With r2SCAN with HSE06 band edges, we obtain for F on S's site in TbSF (P4/nmm) (in the growth that favours it most) a defect formation energy ΔH$_D$,q (q = +1, E$_F$ = E$_V$) of -1.62 eV and a defect formation energy ΔH$_D$,q (q = 0, E$_F$ = E$_V$) of 0.53 eV.

With r2SCAN+rVV10 shifted to the HSE06 gap, we obtain for the calcium tin iodide Ca$_2$SnI$_6$ (P-31m, No. 162) an ordinary refractive index at 589 nm of 2.33 and a c-axis refractive index at 589 nm of 2.27.

With MPB, on r2SCAN+rVV10 with the gap of HSE06, we obtain for ordered In$_{0.2}$Al$_{0.8}$As (C222$_1$, No. 20) a lower wavelength bound of a waveguide's anomalous-dispersion regime of 712 nm.

With PBEsol+D3, we obtain for a neutral K vacancy (9-fold site) in K6CdTe4 (P63mc) (44-atom cell) (remark: doubtful) a net magnetic moment of the simulation cell (spin only) of 0.493 μB and a largest atomic spin magnetic moment of 0.069 μB.

With r2SCAN meta-GGA, we obtain for the Ti-Mn compound TiMn$_2$ (P6$_3$/mmc, No. 194) a N(E$_F$) of 0.56 per eV per atom.

With DFT-LDA, we obtain for MgZn$_3$Se$_2$Te$_2$ (Amm2, No. 38) a heat of formation of -0.6 eV/atom.

With r2SCAN meta-GGA, we obtain for ZrMoSi (I4/mmm) a Bader partial charge averaged over Zr sites of 1.41 e, a Bader partial charge averaged over Mo sites of 0.08 e and a Bader partial charge averaged over Si sites of -1.50 e.

With r2SCAN+U, we obtain for TbCrTeO$_6$ (P-31c, No. 163) (temperature: 600 K) a κ$_{ph}$ ∥ a of 5.7 W/(m K), a κ$_L$ along b of 5.7 W/(m K) and a κ$_{ph}$ ∥ c of 4.7 W/(m K).

Calculations on BaFe2AsN2 (P21/m) with r2SCAN meta-GGA (remark: elastically unstable) yield an elastic stiffness constant C$_{46}$ of -4.6 GPa.

With r2SCAN with spin–orbit coupling, we obtain for the lanthanum magnesium hydride LaMg$_2$H$_7$ (P4$_1$2$_1$2, No. 92) a valence-band spin splitting of 43 meV and a spin-splitting energy ΔE (CB) of 10 meV.

Calculations on the gallium silicide GaSi$_{23}$ (Pm-3n, No. 223) with r2SCAN meta-GGA yield an average second-order on-site IFC of Ga atoms of 3 N/m and an average second-order on-site IFC of Si atoms of 198 N/m.

Calculations on the calcium niobium oxide Ca$_3$Nb$_2$O$_8$ (C2/m, No. 12) with MACE-MPA-0 (machine-learned potential) yield a minimum optical phonon frequency ω$_{min}$ at the Γ point (imaginary modes negative) of 64.35 1/cm.